Simulation summary

Crystal	Space group	Method	Electric field gradient V_zz at S [×10²¹ V/m²]	Asymmetry parameter η of the S EFG tensor	Size of the S NMR quadrupolar coupling C_Q [MHz]	Highest nuclear quadrupole resonance frequency of sulfur [MHz]	Electric field gradient V_zz at Br [×10²¹ V/m²]	Asymmetry parameter η of the Br EFG tensor
Tl₄SBrF	P2₁/m, monoclinic	r²SCAN+rVV10	1.31	0.92	2.19	1.24	-3.57	0.00